Computed values

With DFT-PBEsol, we obtain for HgMg₂S₂Se (P3m1) a unit-cell volume of 147.6 Å³ and a number of atoms in the cell of 6.

With DFT-PBEsol, we obtain for YAg₂Al (Fm3̄m) a conventional cell volume of 306.1 Å³ and a number of atoms in the cell of 16.

With DFT-PBEsol, we obtain for Cu₂Se (Pn3̄m) a volume of the conventional unit cell of 139.6 Å³ and a number of formula units Z of 2.

Calculations on CsNa₂CuS₂ (P4mm) with DFT (LDA) yield a volume of the unit cell (6 atoms) of 154.0 Å³.